## Ti2CN (P4/mmm)
r²SCAN results
r2SCAN pairing gap variation over the Fermi surface, with spin-orbit correction if any: 92 %
London magnetic penetration depth of the defect-free crystal: 40 nm
coherence length ξ of the defect-free superconductor from r2SCAN, with any correction for spin-orbit interaction: 236 nm
λ × mean-squared phonon energy from r2SCAN (SOC correction included, if any): 1204 meV²
α²F-weighted log-average phonon energy from r2SCAN, including any correction for SOC: 40.4 meV

## GaCa (Cmcm, No. 63)
r²SCAN results
r2SCAN pairing gap variation over the Fermi surface, with spin-orbit correction if any: 165 %
clean-limit λ_L (r2SCAN, SOC-corrected where applicable): 60 nm
coherence length ξ of the defect-free superconductor from r2SCAN, with any correction for spin-orbit interaction: 521 nm
λ × mean-squared phonon energy from r2SCAN (SOC correction included, if any): 89 meV²
α²F-weighted log-average phonon energy from r2SCAN, including any correction for SOC: 7.1 meV